LuV₄Cu₃O₁₂ [Im-3, no. 204] / PET-OMat-S (machine-learned potential) / volume of the conventional unit cell: 403.6 Å³ / number of formula units Z: 2
RuB [I4₁md, no. 109] / PBEsol / volume of the conventional unit cell (8 atoms): 79.93 Å³
niggliite (PtSn) / HISS+SOC / volume of the conventional unit cell: 79.49 Å³ / number of atoms in the cell: 4
RhNi₂Sn [P4/mmm, no. 123] / PBEsol / volume of the conventional unit cell (Z = 1): 53.44 Å³